Calculated properties

ScPt8 (space group I4/mmm) by r2SCAN+rVV10 → shear modulus 94 GPa, Young's modulus 252 GPa
DyWO₄Br (space group P-1, #2) by r²SCAN → shear modulus 25.0 GPa, Young's modulus 65.1 GPa, Poisson ratio 0.30, density 6.52 g/cm³, hydrostatic bulk modulus 52.8 GPa, universal anisotropy index 1.8
MnAgAu₂ (space group P4/mmm, #123) by r²SCAN → shear modulus 23.0 GPa, Young's modulus 64.9 GPa, Poisson ratio 0.41, density 13.6 g/cm³, hydrostatic bulk modulus 120 GPa, universal anisotropy index 22
Ti₃Mn₂Pd (space group P4/mmm, #123) by r²SCAN → shear modulus 77.1 GPa, Young's modulus 203 GPa, Poisson ratio 0.32, density 7.21 g/cm³, hydrostatic bulk modulus 186 GPa, universal anisotropy index 0.68